tetragonal Sr2Al2SiO7 (space group No. 113) was studied in r2SCAN+rVV10, where its cell volume V equals 319.0 Å³ and its number of formula units Z equals 2.
trigonal Ga5AlN4As2 (space group No. 156) was studied in PET-MAD-S 1.6 (machine-learned potential), where its unit cell volume equals 173.1 Å³ and its number of atoms in the cell equals 12.